Simulation summary

| Compound | Space group | Functional | Distance to the next valence band [eV] |
|---|---|---|---|
| 6-manganese tetraphosphide | - | DFT-r2SCAN | 0.02 |
| Cs₂Mg₂S₃ | C2/m, No. 12 | r2SCAN+rVV10 | 0.35 |
| CsCuTe₂Zn | Cmme, No. 67 | r2SCAN+rVV10 | 0.05 |
| In₂Se₅Sn₂ | C2/m, No. 12 | r2SCAN+rVV10 | 1.34 |
| YInTe2 | P3m1 | r2SCAN+rVV10 | 0.79 |
| Cl₈Cs₂Hg₃ | C2/m, No. 12 | r2SCAN+rVV10 | 0.09 |
| C26H28O4 | P-1 | r2SCAN+rVV10 | 0.12 |
| KSrNbSe4 | P21/m | r2SCAN+rVV10 | 0.01 |
| ordered Cs₁.₅Na₀.₅CrO₄ | P3̄m1, No. 164 | DFT-r2SCAN | 0.00 |
| C₁₅H₂₆O₃S | P1, No. 1 | r2SCAN+rVV10 | 0.45 |
| Bi₃Br₇Te | P3m1, No. 156 | r2SCAN+rVV10 | 0.21 |
| BaH₅Ir | Pna2₁, No. 33 | DFT-r2SCAN | 0.00 |
| C9H10Br2O | P-1 | r2SCAN+rVV10 | 0.03 |
| Li4P2O7 | P21/c | DFT-r2SCAN | 0.00 |
| GeIn₂S | I4̄2d, No. 122 | r2SCAN+rVV10 | 0.00 |
| CdF₈Rb₃Tl₃ | R3̄m, No. 166 | DFT-r2SCAN | 0.00 |